DFT results

[DFT (LDA)] Cu1 In1 Sn1 (P4/nmm, No. 129) (remark: doubtful: it includes the strain energy of another functional's geometry): total energy with respect to the F-43m structure = 6.15 meV/atom